rhombohedral AuBaZn2 (R3m, #160) by PET-OMAD-S (machine-learned potential) (remark: without LO-TO splitting) => ω_max(Γ) 183 1/cm
rhombohedral O3ZnZr (R3c, #161) by DFT (PBEsol) => effective mass of electrons 0.50 m_0
CsKCAs2 (Cm), 3 + 3 superlattice by DFT-LDA (remark: doubtful: it includes the strain energy of another functional's geometry) => formation energy 0.11 eV per atom
monoclinic C12H12N4S2 (P21/c, #14) by r²SCAN+rVV10 => C–H nearest-neighbor distance 1.08 Å, C–N nearest-neighbor distance 1.33 Å, C–S nearest-neighbor distance 1.75 Å